formula & space group & method & result \\
\hline
Mg$_2$Ir$_5$SiB$_2$ & P4/mbm, No. 127 & DFT (PBE) & cell volume 257.2 Å³; number of atoms in the cell 20 \\
AlBN$_2$ & Pm, No. 6 & rev-vdW-DF2 & volume of the unit cell (Z = 1) 38.14 Å³ \\
ZnSe (zinc selenide) & Fm-3m, No. 225 & PET-OMAD-S (machine-learned potential) & cell volume V (Z = 4) 146.5 Å³; volume per atom 18.31 Å³ \\
Li$_2$V$_3$O$_6$ & P1, No. 1 & r2SCAN+U & volume of the conventional unit cell 107.1 Å³; number of formula units Z 1 \\